Calculated properties

Crystal, Symmetry, System, Functional, Remark, Result
Zr-Ru-Ga compound Zr2RuGa3, "P6_3/mmc, No. 194", (11-20)-oriented surface, r²SCAN+rVV10, -, surface energy σ 1.96 J/m²
Ti3SeCl7, P3, -, hybrid DFT (HSE06), -, theoretical minimum direct band gap 2.47 eV
MnZr5N6 (manganese zirconium nitride), "C2/m, No. 12", -, DFT (r2SCAN), -, net spin moment 0.00 μB per atom
Gd4Te3Se4, C2/m, -, r²SCAN+rVV10, -, separation of the two highest valence bands in the VBM spin channel 0.03 eV
"Ba2ZnN2(001) (I4/mmm)/BaTiO3(100) (P4mm) heterojunction, fit 4", -, -, r²SCAN+rVV10 with HSE06 band edges, -, VBO (Ba2ZnN2 relative to BaTiO3) 2.85 eV; CBO (Ba2ZnN2 relative to BaTiO3) 0.750 eV
SrFe3NiP12 (strontium iron nickel phosphide), "R-3, No. 148", -, r²SCAN with spin-orbit coupling, -, "E_inv (r2SCAN, negative for inverted bands) -0.30 eV"
In7P2As2Sb3, R3m, -, PET-OMat-S (machine-learned potential), -, c44 18.16 GPa; Poisson's ratio from the Hill-averaged bulk and shear moduli 0.288; Vickers hardness (empirical model) 3.185 GPa; polycrystalline longitudinal sound velocity 3.697 km/s; shear sound speed (polycrystalline) 2.017 km/s; Debye temperature (elastic) 211.9 K
Mo-Mn compound Mo3Mn, "Pm-3n, No. 223", -, DFT (r2SCAN), -, reflectivity at 450 nm 62 %; reflectivity at 550 nm 64 %; reflectivity at 633 nm 67 %; reflectivity at 650 nm 67 %
cuprite cuprous oxide, -, "copper-site magnesium, defect formation energy minimized over growth conditions", r²SCAN with HSE06 band edges, further charges may be stable, midgap formation energy 2.58 eV
BiGeSbO6, "P-31c, No. 163", -, DFT (r2SCAN), -, energy separation ΔE to the next valence band 1.12 eV
(010)-oriented MgAl2SiP4 surface, "Pmn2_1, No. 31", against: water, "band alignment (HSE06, as a correction to r²SCAN+rVV10)", -, HSE06 limiting driving force for water splitting at pH 7 on the most stable surface 0.47 eV
Y-Rh-Ga compound YRhGa2, "Cmcm, No. 63", -, DFT (r2SCAN), -, interband contribution to ε_2 at 0.5 eV 45; interband contribution to ε_2 at 0.75 eV 39; interband contribution to ε_2 at 1 eV 26; interband contribution to ε_2 at 1.25 eV 18; interband contribution to ε_2 at 1.5 eV 16; interband contribution to ε_2 at 2 eV 17
"melt-quenched amorphous GeO2–ZnO–Al2O3 (52.6 mol% GeO2, 42.1 mol% ZnO, 5.3 mol% Al2O3)", -, -, r²SCAN+rVV10, a learned potential made the glass, average Born effective charge of Al 2.85 e; average Born effective charge of Ge 3.44 e; average Born effective charge of O -1.86 e; average Born effective charge of Zn 2.20 e
Ca3TeSe2, "P-3m1, No. 164", -, DFT (r2SCAN), -, r2SCAN band gap without spin-orbit coupling 1.89 eV
Cd2Zn2TeSe3, "C2, No. 5", -, r²SCAN+rVV10 and r²SCAN, signs depend on the cell's orientation, piezoelectric strain tensor component d14 -2.2 pC/N; piezoelectric strain tensor component d16 3.7 pC/N; piezoelectric strain tensor component d21 1.9 pC/N; piezoelectric strain tensor component d22 0.3 pC/N; piezoelectric strain tensor component d23 -1.9 pC/N; piezoelectric strain tensor component d25 -2.4 pC/N
cubic Sc2O3, Ia-3, F on O's site next to N on O's site, hybrid DFT (HSE06), -, metastable (+4/+3) charge transition level above the VBM 0.90 eV; metastable (+4/+3) charge transition level below the CBM 4.80 eV
BiCuGe2S6, "C2/c, No. 15", -, r²SCAN shifted to the HSE06 gap, -, refractive index in the long-wavelength limit 2.85; high-frequency relative permittivity 8.12; refractive index at a wavelength of 589 nm 3.58; Δn (long-wavelength limit) 0.108; birefringence (λ = 589 nm) 0.287; absorption threshold for vertical transitions at α = 1 μm⁻¹ 2.08 eV
Ca2Sb2O7 (calcium pyroantimonate), "C2/m, No. 12", -, AM05, -, average high-frequency dielectric constant 3.289; zero-frequency electronic refractive index (directional average) 1.814
Ti-Ta-Pt compound TiTa2Pt, "Ama2, No. 40", -, DFT (r2SCAN), -, interband contribution to ε_2 at 0.5 eV 84; interband contribution to ε_2 at 0.75 eV 58; interband contribution to ε_2 at 1 eV 45; interband contribution to ε_2 at 1.25 eV 48; interband contribution to ε_2 at 1.5 eV 48; interband contribution to ε_2 at 2 eV 37
Mg(IO3)2, P21, at 600 K, DFT (r2SCAN), -, frequency at which the normalised accumulated lattice thermal conductivity reaches 50% 43 cm^-1; frequency at which the normalised accumulated lattice thermal conductivity reaches 90% 120 cm^-1
tetragonal strontium titanate, "I4/mcm, No. 140", interstitial oxygen, r²SCAN with HSE06 band edges, "further charges may be stable; By its imaginary polar vibration the perfect crystal would distort at 0 K, and these numbers are for the undistorted form", (0/-2) charge transition level above the VBM 2.14 eV; (0/-2) charge transition level below the CBM 1.25 eV
KCdSbCl6, "P312, No. 149", -, SevenNet-0+D3(BJ) (machine-learned potential), -, V/N 30.1 A^3/atom
Sc3S4 (scandium sulfide), "C2/m, No. 12", -, DFT (r2SCAN), -, maximum ρλ over the transport axes 33.1 ×10⁻¹⁶ Ω m²
Sb4Te3, R-3m, dilute Cr solute, r²SCAN+rVV10, it replaces Sb, solution enthalpy at the solid solubility limit 0.30 eV; volume change of the host lattice -14.8 Å³ per solute atom; μ_solute 3.4 μB